## HfTa2NbC4 in Cmmm, +3% uniaxial strain along [100]
DFT (PBE) results
longest center-to-vertex distance in the Hf coordination polyhedron: 2.299 Å
mean lateral strain ε_lat: -0.699 %